Simulation summary

crystal & space group & method & phonon free energy F$_{ph}$(50 K) [meV atom⁻¹] & phonon free energy F$_{ph}$(100 K) [meV atom⁻¹] & phonon free energy F$_{ph}$(200 K) [meV atom⁻¹] & phonon free energy F$_{ph}$(298 K) [meV atom⁻¹] & phonon free energy F$_{ph}$(600 K) [meV atom⁻¹] & phonon free energy F$_{ph}$(1000 K) [meV atom⁻¹] \\
\hline
manganese metagermanate & C2/c, no. 15 & r2SCAN+U & 69 & 67 & 58 & 42 & -44 & -213 \\
BaSrMgSbP & Cmc21 & r2SCAN+rVV10 & 26 & 21 & -2 & -36 & -184 & -439 \\
Cd$_3$O$_2$S & Cc, no. 9 & r2SCAN & 41 & 36 & 17 & -11 & -138 & -366 \\
Sc$_5$Ge$_3$ & P6$_3$/mcm, no. 193 & r2SCAN & 34 & 31 & 15 & -11 & -136 & -360 \\
HoCr$_6$Ge$_6$ & Amm2, no. 38 & r2SCAN & 33 & 30 & 13 & -15 & -143 & -372 \\
K2AlF5·H2O & Cmcm & r2SCAN & 101 & 98 & 86 & 66 & -30 & -208 \\
BaLu2O4 & Fd-3m & r2SCAN & 50 & 48 & 34 & 12 & -95 & -294 \\
D019 Fe3Ge & P63/mmc & r2SCAN & 34 & 32 & 16 & -11 & -134 & -357 \\
BaFeF$_5$ & P2$_1$/c, no. 14 & r2SCAN+U & 46 & 43 & 28 & 5 & -109 & -316 \\
CaHf(AsO$_4$)$_2$ & I-4m2, no. 119 & r2SCAN & 75 & 74 & 65 & 50 & -31 & -193 \\
CaRu$_2$As$_2$ & I4/mmm, no. 139 & r2SCAN & 33 & 30 & 14 & -14 & -141 & -368 \\
YVO4 & I41/amd & r2SCAN & 72 & 71 & 62 & 46 & -38 & -205 \\
Zr$_5$Sb$_3$As & P6$_3$/mcm, no. 193 & r2SCAN & 27 & 23 & 3 & -29 & -170 & -416 \\
MoPt & Pmma & r2SCAN & 30 & 27 & 9 & -20 & -151 & -385 \\
LaZn$_5$ & P6/mmm, no. 191 & r2SCAN & 23 & 17 & -7 & -42 & -195 & -458 \\
Ga$_3$O$_3$(AsO$_4$) & R3m, no. 160 & r2SCAN & 75 & 74 & 65 & 50 & -32 & -195 \\
C$_3$H$_6$LiO$_7$P & P-1, no. 2 & r2SCAN+rVV10 & 176 & 175 & 169 & 159 & 104 & -10 \\
Y2Cu(SO4)2(TeO3)2 & P-1 & r2SCAN & 79 & 77 & 68 & 51 & -34 & -199 \\